Task: estimate the HSE06 hybrid DFT result for the copper arsenide CuAs2 (space group P2_1/c, no. 14).
Answer: unit cell volume 235.8 Å³ and number of formula units Z 4

Task: estimate the SevenNet-l3i5 (machine-learned potential) result for Ir3SeSTe4 (space group Cm, no. 8).
Answer: volume of the conventional unit cell (Z = 2) 408.8 Å³ and volume per atom 22.71 Å³